Calculated properties

Compound; Space group; Method; Nearest neighbours (Ti–Pt) [Å]; Nearest neighbours (Ga–Ga) [Å]
Ti5Pt4Ga; P4/mmm; r2SCAN; 2.77; 2.82